DFT results

Q: What does GGA-PBEsol give for a (110)-cut slab of HfZrCSi (about 12 Å thick (on the ordered crystal's own axes), with Al for the outermost Si)?
A: The work function is 4.6 eV.

Q: What does GGA-PBEsol give for the RhPt4 (10-11) surface (R-3m) (9.5 Å film)?
A: The work function is 5.6 eV.

Task: estimate the r2SCAN+rVV10 result for the (110) surface of ScPt2Si (Cmcm).
Answer: work function 3.2 eV

Q: What does WC give for the (110) surface of Sc3PdNi2 (P4/mmm) (9.0 Å film)?
A: The work function is 3.0 eV.

Q: What does r²SCAN give for the (221) surface of L12 FeNi3 (Pm-3m)?
A: The work function is 4.5 eV.

Task: estimate the r²SCAN result for the Ce5C6Br3 (20-1) surface (C2/m) (terminated by Br over Ce).
Answer: work function 3.2 eV

Q: What does r²SCAN give for the TiRh4Ga3 (001) surface (P4/mmm) (terminated by a half-occupied layer of Ga over 2 Rh)?
A: The work function is 4.2 eV.

Q: What does r2SCAN+rVV10 give for the LaCuO3 (10-14) surface (R-3c)?
A: The work function is 5.9 eV.

Q: What does r²SCAN give for the (20-1) surface of Hg2Ge2AsP3 (C2) (ending in P over Ge)?
A: The work function is 5.4 eV.

Task: estimate the GGA-PBEsol result for the PdAg3 (10-10) surface (P6_3/mmc) (9.8 Å film).
Answer: work function 4.7 eV

Task: estimate the r²SCAN result for the Ta2NbRe2 (112) surface (I4/mmm).
Answer: work function 4.3 eV

Task: estimate the r²SCAN result for the Sc5Ag4In (001) surface (P4/mmm) (terminated by Ag over Sc, Ag, Sc and In).
Answer: work function 4.0 eV

Q: What does r2SCAN+rVV10 give for the (110) surface of Zr2AgIn (P4/mmm) (4.4 Å film)?
A: The work function is 4.0 eV.

Q: What does GGA-PBEsol give for the BaCoO3 (100) surface (Cmcm) (8.5 Å film)?
A: The work function is 4.6 eV.

Task: estimate the r²SCAN result for the TaWIr6 (0001) surface (P-6m2) (terminated by WIr3 over TaIr3).
Answer: work function 5.5 eV

Q: What does r²SCAN give for the (01-18) surface of ScPd4Al3 (R-3m)?
A: The work function is 4.4 eV.